Calculated properties

r2SCAN meta-GGA predicts that α-strontium metatantalate has a calculated lowest direct bandgap including spin-orbit interaction of 3.80 eV. In experiments on it, the band gap is 4.4 eV (orthorhombic).